First-principles data

- Y2PtAuGa4 (Amm2): r2SCAN bulk modulus K 112 GPa
- strontium aluminum silicide Sr2Al2Si3 (C2/m): r2SCAN ε2 at 0.5 eV excluding the intraband (Drude) term 14, ε2 at 0.75 eV excluding the intraband (Drude) term 7.6, ε2 at 1 eV excluding the intraband (Drude) term 6.2, ε2 at 1.25 eV excluding the intraband (Drude) term 6.7, ε2 at 1.5 eV excluding the intraband (Drude) term 8.8, ε2 at 2 eV excluding the intraband (Drude) term 13
- potassium cerium plutonium selenide K4Ce3PuSe8 (R-3m): r2SCAN+rVV10 density of states effective mass for electrons 14 mₑ, Nc at room temperature 1.4e+21 cm⁻³, E(next same-spin CB) − E(lowest CB) 0.05 eV, hole DOS effective mass 20 mₑ, Nv at room temperature 2.3e+21 cm⁻³, energy separation to the next valence band of the same spin 0.02 eV
- Ca3Al2N4 (C2/c), Al on Ca's site, site 4e at 0 0.1 0.25: r2SCAN with HSE06 band edges E_ZPL (hole capture, initial charge 0) 2.87 eV, reorganisation energy λ for hole capture by a centre of charge 0 1.00 eV, mean energy of the phonons coupled to hole capture by a centre of charge 0 54 meV, S (Huang–Rhys, lower bound) for h⁺ capture at q = 0 18.6, classical barrier ΔEb for non-radiative hole capture in the 0 charge state 0.88 eV, PL band maximum ħω_max for radiative capture of a VBM hole in charge state 0 1.87 eV
- zinc telluride (ZnTe): HSE06 computed band gap 2.32 eV; vs experimental value: band gap = 2.26 eV (298 K)
- (NF3)(CF4) (Cm): r2SCAN total magnetic moment per atom 0.00 μB per atom
- intermetallic Ca3PtSn5 (P-62m): r2SCAN L* 80, CIELAB a* 1, CIELAB yellow-blue coordinate b* 0.00, C* (CIELAB color) 1
- intermetallic Ba2Zn3GaSn4 (P-4m2): r2SCAN shortest Zn–Sn distance 2.68 Å, shortest Ga–Sn distance 2.80 Å, shortest Ba–Zn distance 3.62 Å
- hafnium manganese phosphide HfMn4P2 (P4_2/mnm): r2SCAN N(EF) including spin-orbit coupling 0.73 per eV per atom, SOC-corrected cohesive energy 4.31 eV/atom
- K3Ag3Os3I2Cl16 (P1), close pair: r2SCAN cell spin magnetic moment 6 μ_B, largest atomic spin magnetic moment 1.278 μ_B
- zirconium nickel antimonide ZrNi9Sb2 (P4/mmm): r2SCAN (remark: metallic, and in good metals electrons carry most of the heat) bulk modulus divided by modulus of rigidity 2.35, P-wave velocity VP 5.57 km/s, vt 2.90 km/s, Debye-averaged speed of sound 3.25 km/s, θ_Debye 415 K, amorphous limit of the lattice thermal conductivity 1.2 W/(m·K)
- intermetallic Y4ScIr5 (P4/mmm): r2SCAN bulk modulus K 146 GPa